Calculated properties

Within r2SCAN+U, Br5 Cs2 F1 U1 (Cm, no. 8) is found to have a heat of formation of -2.20 eV per atom.